{"compound": "Y3PdCu", "space_group": "R3", "method": "r2SCAN meta-GGA", "cell volume V (hexagonal axes) [Å³]": 1094, "number of atoms in the cell": 45}
{"compound": "Fe1 P1 Ta1", "space_group": "Pnma, no. 62", "method": "GGA-PBEsol", "unit cell volume (12 atoms) [Å³]": 148.2}